LDA predicts that Cu2HfP2 [P-3m1] has a lowest optical-branch frequency at the BZ center (negative for an imaginary mode) of 120.5 cm⁻¹. PET-MAD-S 1.6+D3(BJ) (machine-learned potential) predicts that β-PbO2 [P42/mnm] (+1.5% biaxial strain in the (110) plane, other dimensions held) has a lowest optical-branch frequency at the BZ center (negative for an imaginary mode) of 72.93 cm⁻¹. GGA-PBEsol predicts that Cs2AgBr [R3m] has a lowest optical-branch frequency at the BZ center (negative for an imaginary mode) of 41.60 cm⁻¹, a mean clamped-ion dielectric constant of 3.745 and an orientationally averaged refractive index in the long-wavelength limit of 1.935. r²SCAN predicts that Cd$_2$CuInS$_4$ [I-42m] has a lowest optical-branch frequency at the BZ center (negative for an imaginary mode) of 61.50 cm⁻¹, a lattice thermal conductivity (κ$_{xx}$ + κ$_{yy}$ + κ$_{zz}$)/3 at room temperature of 8.061 W/mK, a lattice contribution to the thermal conductivity normal to the c axis at room temperature of 8.021 W/mK, a c-axis component of the lattice thermal conductivity tensor at room temperature of 8.141 W/mK and an isotropic average of the lattice thermal conductivity tensor at room temperature in the absence of isotopic disorder of 8.184 W/mK. BEEF-vdW gives Ta$_2$CrIr [P4/mmm] a lowest optical-branch frequency at the BZ center (negative for an imaginary mode) of 107.5 cm⁻¹. r²SCAN gives Ca$_4$LaB$_3$O$_{10}$ [Cm] (at 10 GPa) a lowest optical-branch frequency at the BZ center (negative for an imaginary mode) of 39.48 cm⁻¹, a mean clamped-ion dielectric constant of 3.130 and an orientationally averaged refractive index in the long-wavelength limit of 1.769. MACE-MPA-0 (machine-learned potential) predicts that SrZn$_2$GaSi [I4mm] (+2.4% uniaxial strain along [100], other dimensions held) has a lowest optical-branch frequency at the BZ center (negative for an imaginary mode) of 54.36 cm⁻¹. EAM (force field) gives Ta$_2$WNi [P4/mmm] a lowest optical-branch frequency at the BZ center (negative for an imaginary mode) of 104.1 cm⁻¹.